Simulation summary

formula	symmetry	system	theory	remark	result
RhPt2	Immm	-	DFT-r2SCAN	-	states at the Fermi level 1.10 per eV per atom
ZrNi2As2	I4/mmm	-	AM05	-	formation energy -0.61 eV per atom
Ni3Au2Zn4	C2/m	-	DFT-r2SCAN	-	states at Fermi level with spin-orbit coupling 0.43 per eV per atom
ScNi2Ga	Cmcm	-	HSE12s	-	density of states within about 0.2 eV of the Fermi level 0.466 states/eV per atom
NH4VP2O7	P21/c	-	r²SCAN+U	-	field gradient Vzz (N) 0.96 ×10²¹ V/m²; field gradient's asymmetry (N) 0.86; quadrupole coupling size (N) 0.477 MHz; highest NQR line (N) 0.461 MHz; field gradient Vzz (V) -8.39 ×10²¹ V/m²; field gradient's asymmetry (V) 0.02
TiNb2C3	C2/c	-	DFT-r2SCAN	-	shear modulus 215 GPa; Young's modulus 520 GPa
a-ZrWIr (atomic ratio Zr:W:Ir = 67:28:5)	-	-	DFT-r2SCAN	a learned potential made the glass; some cells are partly ordered	harmonic heat capacity (500 K) 0.201 J/(g K); harmonic heat capacity (600 K) 0.202 J/(g K)
KNa2CdH5	Immm	-	DFT-HSE06	-	calculated smallest direct gap 2.923 eV
NaErO2	C2/c	H interstitial defect (H_i)	r²SCAN with HSE06 band edges	4f levels left out	transition level above valence band (+1/-1) 4.04 eV; transition level below conduction band (+1/-1) 1.83 eV
Y3Sc5N8	Pm	neutral vacancy on the Sc sublattice (V_Sc) (site 1 of 5), 32-atom supercell, referenced to the pure elements	DFT-PBEsol	doubtful	formation energy 10.08 eV
4H-structured SiC (10−10)–CuPd (110) interface	-	-	r²SCAN+rVV10 with HSE06 band edges	-	electron barrier 1.80 eV
In4Sn4Bi	I4/mmm	-	DFT-r2SCAN	-	calculated band gap with spin-orbit coupling 0.00 eV
Ca2RhTiO6	P21/c	600 K	DFT-r2SCAN	-	frequency below which heat is carried in 100 nm grains (50%) 94 cm-1; frequency below which heat is carried in 100 nm grains (90%) 214 cm-1
KNbO(SeO3)2	Cmc21	-	r²SCAN+rVV10	-	hole density of states mass 3.3 m_e; effective density of valence states at 300 K 1.5e+20 per cm³; distance to the next valence band 0.00 eV
Ba2InO3Br	P4/nmm	electron transport	HSE06+SOC	-	Seebeck coefficient at 600 K (doping 1e+18 per cm³) -459 μV/K; Seebeck coefficient at 600 K (doping 1e+19 per cm³) -265 μV/K; Seebeck coefficient at 600 K (doping 1e+20 per cm³) -107 μV/K
Ba3BiO6	R-3	-	DFT-r2SCAN	-	electrons per atom (filled shells, Ba 5p) 5.9; band centre from the Fermi level (filled shells, Ba 5p) -10.44 eV; electrons per atom (filled shells, Bi 6s) 0.9; band centre from the Fermi level (filled shells, Bi 6s) -7.70 eV; electrons per atom (filled shells, Bi 6p) 1.1; band centre from the Fermi level (filled shells, Bi 6p) -3.12 eV